Q: What does r²SCAN shifted to the HSE06 gap give for Cs5 O6 Os1 (space group #12)?
A: The calculated absorption onset relative to the band gap is 0.06 eV, the direct absorption edge (α = 10 μm⁻¹) is 3.47 eV, the coefficient of direct absorption for 589 nm light is 0.00 per μm and the maximum theoretical PV efficiency for a 0.5-micrometer-thick absorber (direct absorption only) is 20.1 %.